3R-MoSe2 in #160 (600 K) was studied in r2SCAN+rVV10, where its lattice thermal conductivity (a) equals 24 W/(m K), its lattice thermal conductivity (b) equals 24 W/(m K) and its lattice thermal conductivity (c) equals 1.3 W/(m K).
Within r2SCAN meta-GGA, Na6CoS4 in #186 (300 K) is found to have a lattice thermal conductivity (a) of 1.6 W/(m K), a lattice thermal conductivity (b) of 1.6 W/(m K) and a lattice thermal conductivity (c) of 1.8 W/(m K).
Within r2SCAN+U, MgNiSnO4 in Imma (at 300 K) is found to have a lattice thermal conductivity (a) of 25 W/(m K), a lattice thermal conductivity (b) of 30 W/(m K) and a lattice thermal conductivity (c) of 24 W/(m K).
Within r2SCAN+rVV10, Al2Se3 in #156 (300 K) is found to have a lattice thermal conductivity of 7.6 W/(m K), an isotopically pure lattice thermal conductivity of 7.9 W/(m K), a lattice thermal conductivity in 100 nm grains of 5.2 W/(m K), a lattice thermal diffusivity of 4.7 mm²/s, an isochoric heat capacity of 1.64 MJ/(m³ K) and a heat capacity weighted anharmonic linewidth percent of frequency of 1.8.
Within r2SCAN meta-GGA, Sr3MgGeN4 in Pnna (at 300 K) is found to have a lattice thermal conductivity (a) of 4.0 W/(m K), a lattice thermal conductivity (b) of 4.1 W/(m K) and a lattice thermal conductivity (c) of 3.2 W/(m K).
Within r2SCAN+rVV10, Rb2CoS2 in #72 (300 K) is found to have a lattice thermal conductivity of 1.5 W/(m K), an isotopically pure lattice thermal conductivity of 1.5 W/(m K), a lattice thermal conductivity in 100 nm grains of 1.2 W/(m K), a lattice thermal diffusivity of 1.0 mm²/s, an isochoric heat capacity of 1.42 MJ/(m³ K) and a heat capacity weighted anharmonic linewidth percent of frequency of 3.0.
Within r2SCAN meta-GGA, Sr2Hf3O8 in #12 (600 K) is found to have a lattice thermal conductivity (a) of 2.7 W/(m K), a lattice thermal conductivity (b) of 3.7 W/(m K) and a lattice thermal conductivity (c) of 4.2 W/(m K).
When CaTiSiO5 (sphene) is measured, the thermal conductivity is 2.33 W/(m K) (298 K). When CaTiSiO5 (titanite, P21/c) is measured, the thermal conductivity is 2.34 W/(m K) (293 K). sphene (CaTiSiO5) in #15 (300 K) was studied in r2SCAN meta-GGA, where its lattice thermal conductivity (a) equals 3.6 W/(m K), its lattice thermal conductivity (b) equals 2.7 W/(m K) and its lattice thermal conductivity (c) equals 3.5 W/(m K).
CaAl2S4 in #66 (300 K) was studied in r2SCAN meta-GGA, where its lattice thermal conductivity (a) equals 6.2 W/(m K), its lattice thermal conductivity (b) equals 2.0 W/(m K) and its lattice thermal conductivity (c) equals 1.8 W/(m K).
ZrO2 in #62 (600 K) was studied in r2SCAN meta-GGA, where its lattice thermal conductivity (a) equals 5.8 W/(m K), its lattice thermal conductivity (b) equals 8.2 W/(m K) and its lattice thermal conductivity (c) equals 7.7 W/(m K).
PdCr2O6 in Pnnm (at 600 K) was studied in r2SCAN+U, where its lattice thermal conductivity (a) equals 8.1 W/(m K), its lattice thermal conductivity (b) equals 16 W/(m K) and its lattice thermal conductivity (c) equals 14 W/(m K).
r-BN in #160 (600 K) was studied in r2SCAN+rVV10, where its lattice thermal conductivity (a) equals 180 W/(m K), its lattice thermal conductivity (b) equals 180 W/(m K) and its lattice thermal conductivity (c) equals 4.8 W/(m K).